DFT results

| Compound | Space group | Functional | Monolayer ionization potential [eV] | Depth of the monolayer conduction band minimum below the vacuum level [eV] | Layer thickness d (between outermost atomic centres) [Å] | Bulk interlayer spacing [Å] | Minimum interlayer atom–atom distance [Å] |
|---|---|---|---|---|---|---|---|
| PbIn2Br2Cl2 | C2/m | r²SCAN+rVV10 | 5.93 | 3.06 | 4.01 | 6.41 | 3.39 |